formula  theory  remark  computed band gap E_g including band-tail states [eV]
amorphous Si72Sr28 oxide  DFT-r2SCAN  a learned potential made the glass  4.315
silicon magnesium oxynitride glass (Mg/(Si+Mg) = 0.15, N/(N+O) = 0.19)  DFT-r2SCAN  a learned potential made the glass  3.860
glassy (SiO2)0.621(Ta2O5)0.297(Y2O3)0.083  DFT-HSE06  a learned potential made the glass  5.076
silicon tantalum yttrium oxynitride glass (Ta/(Si+Ta+Y) = 0.45, Y/(Si+Ta+Y) = 0.06, N/(N+O) = 0.06)  DFT-HSE06  a learned potential made the glass  4.44
amorphous Si56Mg39Al5 oxide  DFT-HSE06  a learned potential made the glass  5.488
silicon tantalum oxynitride glass (Ta/(Si+Ta) = 0.4, N/(N+O) = 0.31)  DFT-HSE06  a learned potential made the glass  2.977
amorphous Al65Si35 oxide  DFT-r2SCAN  a learned potential made the glass  4.439
silicon aluminum tantalum oxynitride glass (Al/(Si+Al+Ta) = 0.17, Ta/(Si+Al+Ta) = 0.14, N/(N+O) = 0.33)  DFT-HSE06  a learned potential made the glass  3.643
Si0.88Ta0.12O2.06 glass  DFT-r2SCAN  a learned potential made the glass  4.716
Si0.86Sr0.14O1.86 glass  DFT-r2SCAN  a learned potential made the glass  4.432